First-principles data

NbIrCu4 (F-43m) was studied in PBEsol (remark: without LO-TO splitting), where its maximum zone-center phonon frequency (no LO-TO splitting) equals 399 cm⁻¹.

Within MS1, Y2Ni2Te(11-20) surface (P-6m2) (8.0 Å slab) is found to have a WF of 3.57 eV.